DFT results

Ga2O7Si2 [P21/c] by r2SCANh -> volume of the conventional unit cell 239.1 Å³, number of formula units Z 2
ZrZn2Ge2 [P-3m1] by r2SCAN+rVV10 -> unit cell volume (5 atoms) 91.00 Å³
LaRuAl4Ge2 [P4/mmm] by r2SCAN+rVV10 -> cell volume V (Z = 1) 149.4 Å³
F8Mg3Zn [Immm] by PBE -> volume of the conventional unit cell (48 atoms) 566.3 Å³
Co3V [P63/mmc] by vdW-DF-cx -> unit-cell volume (24 atoms) 251.0 Å³
hexagonal close-packed aluminum by PBEsol -> volume of the conventional unit cell (2 atoms) 32.62 Å³
Ca2Ir2Zn3 [C2/m] by r2SCAN -> unit-cell volume 270.8 Å³, number of atoms in the cell 14
CrTe2Y6 [P-62m] by r2SCAN -> volume of the unit cell 253.5 Å³, number of formula units Z 1
Ga2GeMgN4 [Pmn21] by r2SCAN+rVV10 -> unit cell volume 184.2 Å³, number of formula units Z 2
Mn2O8Sn3 [P63mc] by HSE06 -> volume of the unit cell (Z = 2) 331.8 Å³
CMo4N3Ti8 [P-3m1] by PET-OMAD-S (machine-learned potential) -> volume of the unit cell 205.7 Å³, number of atoms in the cell 16, volume per atom 12.85 Å³
Bi3LaTi [Pbcm] by r2SCAN+rVV10 -> cell volume (20 atoms) 574.8 Å³